We ran HSE06 on Au3Ni4In2 [C2/m] (-1% biaxial strain in the (001) plane) and found that its density of states within about 0.2 eV of the Fermi level is 0.274 states/eV per atom, its energy relative to the unstrained cell is 2.547 meV/atom and its mean in-plane stress, positive in tension is -2.745 GPa.
When rhombohedral V2AuC [R3m, rhombohedral] is calculated with HISS, the density of states within about 0.2 eV of the Fermi level is 0.256 states/eV per atom and the mean Fermi velocity is 5.785 10⁵ m/s.
When rhombohedral Lu2N [R-3m, rhombohedral] (in the unit cell of Sc2N) is calculated with LDA (VWN), the density of states within about 0.2 eV of the Fermi level is 0.587 states/eV per atom and the mean Fermi velocity is 3.912 10⁵ m/s.
We ran HSE06 on Ta4ON [I-4m2] and found that its density of states within about 0.2 eV of the Fermi level is 0.336 states/eV per atom.
When tetragonal Pd2CuIn [P4/mmm, tetragonal] (+2% equibiaxial strain in (110)) is calculated with HSE06, the density of states within about 0.2 eV of the Fermi level is 0.169 states/eV per atom and the mean Fermi velocity is 6.847 10⁵ m/s.
When tetragonal Hf4MoWPb2 [P4/mmm, tetragonal] (+3% equibiaxial strain in (100)) is calculated with PBEsol, the density of states within about 0.2 eV of the Fermi level is 0.532 states/eV per atom and the mean in-plane stress, positive in tension is 3.513 GPa.
When YCo2Si2 [I4/mmm] is calculated with HSE06, the density of states within about 0.2 eV of the Fermi level is 0.222 states/eV per atom.
We ran PBEsol on FePtRhGe [F-43m] and found that its density of states within about 0.2 eV of the Fermi level is 1.315 states/eV per atom, its mean Fermi velocity is 2.428 10⁵ m/s, its spin polarisation near the Fermi level is -48.16 % and its largest spin moment on one atom is 2.945 μB.
When orthorhombic ZrVW [Imma, orthorhombic] (uniaxially strained by -1.2% along [001]) is calculated with PBEsol, the density of states within about 0.2 eV of the Fermi level is 1.155 states/eV per atom, the energy relative to the unstrained cell is 0.959 meV/atom and the uniaxial stress, positive in tension is -1.556 GPa.
We ran HSE06 on Ta2Ag [Fmmm] and found that its density of states within about 0.2 eV of the Fermi level is 0.481 states/eV per atom and its mean Fermi velocity is 5.487 10⁵ m/s.
When tetragonal SrCuZnGa2 [I-4m2, tetragonal] (in the unit cell of SrAuZnGa2) is calculated with GAM, the density of states within about 0.2 eV of the Fermi level is 0.508 states/eV per atom.
We ran r2SCAN on CaPdGe [P63/mmc] and found that its density of states within about 0.2 eV of the Fermi level is 0.491 states/eV per atom, its Drude plasma energy (mean over directions) is 5.509 eV, its Drude plasma energy (in the basal plane) is 5.639 eV, its Drude plasma energy (along c) is 5.240 eV, its resistivity times mean free path, ρλ (mean over directions) is 11.98 10⁻¹⁶ Ω m² and its resistivity times mean free path, ρλ (in the basal plane) is 11.84 10⁻¹⁶ Ω m².
We ran LDA on monoclinic Fe2Pt [C2/m, monoclinic] (under an applied pressure of 9 GPa) and found that its density of states within about 0.2 eV of the Fermi level is 0.940 states/eV per atom, its spin polarisation near the Fermi level is -20.60 % and its largest spin moment on one atom is 2.719 μB.
When the (101) surface of Sc3Ir2Ni [P4/mmm] (12.0 Å film) is calculated with r2SCAN-L, the density of states within about 0.2 eV of the Fermi level is 0.449 states/eV per atom.
When cubic TiAu2Cd [Fm-3m, cubic] is calculated with r2SCAN, the density of states within about 0.2 eV of the Fermi level is 0.561 states/eV per atom, the mean Fermi velocity is 4.938 10⁵ m/s, the shear modulus (Hill average) is 30.46 GPa, the Young's modulus (Hill average) is 85.23 GPa, the elastic constant C11 is 149.7 GPa and the elastic constant C12 is 135.8 GPa.
We ran HISS on B19′ NiTi (uniaxially strained by -1% along [100]) and found that its density of states within about 0.2 eV of the Fermi level is 0.223 states/eV per atom, its mean Fermi velocity is 4.521 10⁵ m/s, its energy relative to the unstrained cell is 0.580 meV/atom and its uniaxial stress, positive in tension is -2.001 GPa.
When tetragonal BaPt4In6(001) surface [I-42m, tetragonal] (10.0 Å thick film) is calculated with HSE12 (remark: doubtful), the density of states within about 0.2 eV of the Fermi level is 0.556 states/eV per atom.
When BaNa2Y [P4/mmm] (on the lattice of BaCa2Y) is calculated with HSE03, the density of states within about 0.2 eV of the Fermi level is 1.497 states/eV per atom and the mean Fermi velocity is 2.027 10⁵ m/s.
When niobium germanium carbide MAX phase [P63/mmc, hexagonal] is calculated with r2SCAN, the density of states within about 0.2 eV of the Fermi level is 0.336 states/eV per atom.
We ran PBEsol on Y2PtAu [P4/mmm] (on the lattice of Ca2PtAu) (remark: doubtful) and found that its density of states within about 0.2 eV of the Fermi level is 0.729 states/eV per atom and its mean Fermi velocity is 5.215 10⁵ m/s.
We ran PBEsol+SOC on hexagonal Mn2AsSb(11-20) surface [P-6m2, hexagonal] (3.7 Å thick film) and found that its density of states within about 0.2 eV of the Fermi level is 0.673 states/eV per atom, its largest spin moment on one atom is 3.434 μB and its largest orbital moment on one atom, in size is 0.023 μB.
We ran r2SCAN on hexagonal Pd2Si3 [P63/mmc, hexagonal] (uniaxially strained by +1.2% along [0001]) and found that its density of states within about 0.2 eV of the Fermi level is 0.260 states/eV per atom, its energy relative to the unstrained cell is 1.224 meV/atom and its uniaxial stress, positive in tension is 1.853 GPa.
We ran HSE06 on tetragonal NbNi4P2(001) surface [P42/mnm, tetragonal] (5.3 Å thick film) and found that its density of states within about 0.2 eV of the Fermi level is 0.481 states/eV per atom.
When tetragonal Cu4Si [I4/m, tetragonal] (uniaxially strained by +0.75% along [001]) is calculated with WC, the density of states within about 0.2 eV of the Fermi level is 0.263 states/eV per atom.